formula & symmetry & theory & result \\
\hline
PbPt₅Si & P4/mmm, tetragonal & r²SCAN & bulk modulus 200 GPa \\
NiPdSc₃ & P2₁/m, monoclinic & r²SCAN & plasma frequency ωp 2.39 eV; RMS Fermi velocity 2.13 ×10⁵ m/s; product of electrical resistivity ρ and carrier mean free path λ 20.0 ×10⁻¹⁶ Ω m²; minimum plasma energy ħω_p 1.92 eV; maximum Drude plasma frequency 2.70 eV; best-axis ρλ 16.5 ×10⁻¹⁶ Ω m² \\
Fddd Ag2SO4(001) on P-3m1 SrMg2As2(0001) & - & r²SCAN+rVV10 with HSE06 band edges & valence band offset of Ag₂SO₄ with respect to SrMg₂As₂ -1.33 eV; conduction band offset of Ag₂SO₄ with respect to SrMg₂As₂ -0.02 eV \\
AgInTiS3 & Cmcm & r²SCAN & elastic shear modulus 26.0 GPa; Young's modulus (Y) 67.8 GPa; Poisson's ratio 0.30; crystal density 4.70 g cm⁻³; inverse volume compressibility 54.2 GPa; AU 0.94 \\
Mg₃Pt₃Zn₂ & Immm, orthorhombic & HSE & theoretical Eg 0.00 eV \\
Cu2NiO3 & Pmmn & r²SCAN+U & atomic volume 9.8 Å3/atom \\
C₁₁H₈ClN₃O & P-1, triclinic & r²SCAN+rVV10 & heat of formation -0.08 eV per atom \\
Au₂InTi₃ & P4/mmm, tetragonal & GGA-PBEsol & total magnetic moment per atom 0.00 μB per atom \\